First-principles data

Task: estimate the r2SCAN+rVV10 result for trigonal NaIrSe<sub>2</sub> in P-3m1.
Answer: unit cell volume 80.88 Å³, number of atoms in the cell 4 and volume per atom 20.22 Å³

Task: estimate the MACE-MPA-0 (machine-learned potential) result for CaGeC2O6 in R-3.
Answer: unit cell volume (hexagonal axes, Z = 3) 380.1 Å³